Simulation summary

Task: estimate the r²SCAN result for Ta2Ru3Al (P4/mmm).
Answer: magnetisation μ_0M 0.045 T and electron spin polarisation at ε_F 50 %

Task: estimate the r²SCAN result for Sc3Te (Cmcm).
Answer: magnetisation μ_0M 0.12 T and electron spin polarisation at ε_F 12 %

Q: What does r²SCAN give for Hf3V8Mo (R3m)?
A: The magnetisation μ_0M is 0.21 T and the electron spin polarisation at ε_F is -32 %.

Task: estimate the r²SCAN result for Ba8Rh2Ag (C2/m).
Answer: magnetisation μ_0M 0.008 T and electron spin polarisation at ε_F 7 %